According to r²SCAN, L12 NbRh₃ has an rms vibrational amplitude of niobium along a single axis at T = 0 K of 0.034 Å and an rms vibrational amplitude of rhodium along a single axis at T = 0 K of 0.032 Å.

According to SevenNet-0 (machine-learned potential), N₂VZr in Pmma, #51 has a G_Hill of 87.64 GPa, a VRH Young's modulus of 241.2 GPa, a Poisson's ratio (Voigt–Reuss–Hill average) of 0.376, a polycrystalline longitudinal sound velocity of 8.184 km/s, an isotropic aggregate V_S of 3.650 km/s and a Debye temperature Θ_D from the average sound velocity of 555.7 K.

According to r²SCAN+U, α-FeO₄S (temperature: 300 K) has a lattice thermal conductivity along the a axis of 6.8 W/(m·K), a LTC along the b-axis of 5.0 W/(m·K) and a κ_L along c of 4.9 W/(m·K).

At the r²SCAN level, BiLa₃Pt₈ in R3m, #160 shows a density ρ of 15.1 g/cm³.

According to r²SCAN, MgNi6Sn in P-6m2 has an elastic stiffness constant C11 of 242 GPa, an elastic stiffness constant C12 of 133 GPa, an elastic stiffness constant C13 of 98.7 GPa, an elastic stiffness constant C33 of 313 GPa and an elastic stiffness constant C44 of 60.4 GPa.

According to r²SCAN, InSr₂Zn₂ in C2/c, #15 has a density ρ of 5.07 g/cm³, an energy relative to competing phases of 5 meV per atom, an atomisation energy per atom of 2.15 eV atom⁻¹ and a D(E_F) of 0.43 per eV per atom.

At the PET-MAD-S 1.6 (machine-learned potential) level, InMg₄Pd₃ in P4/mmm, #123 shows a G_Hill of 29.49 GPa, a VRH Young's modulus of 78.72 GPa, an elastic stiffness coefficient c11 of 131.3 GPa, an elastic stiffness coefficient c12 of 40.90 GPa, an elastic stiffness coefficient c13 of 73.75 GPa and an elastic stiffness coefficient c33 of 82.19 GPa.

At the HSE level, holes in NdO₂Rb in R3̄m, #166 shows a maximum power factor divided by relaxation time at 300 K of 58 ×10¹⁰ W/(m K² s), a maximum power factor divided by relaxation time at 600 K of 69 ×10¹⁰ W/(m K² s) and a maximum power factor divided by relaxation time at 900 K of 69 ×10¹⁰ W/(m K² s).